| crystal | symmetry | method | result |
|---|---|---|---|
| orthorhombic Ca2Au4In3 | Cmce | r2SCAN | 5d-projected electron count per Au site in the occupied bands 9.7; gold 5d band centre (filled states only, Fermi level at zero) -4.88 eV; 5s-projected electron count per In site in the occupied bands 1.4; indium 5s band centre (filled states only, Fermi level at zero) -5.85 eV; 5p-projected electron count per In site in the occupied bands 2.6; indium 5p band centre (filled states only, Fermi level at zero) -3.21 eV |
| tetragonal YScSn | P4/nmm | r2SCAN | shear modulus 45.2 GPa; Young's modulus 111 GPa; Poisson's ratio 0.23; crystallographic density Dx 5.27 g/cm³; bulk modulus (K) 68.2 GPa; universal anisotropy factor AU 0.62 |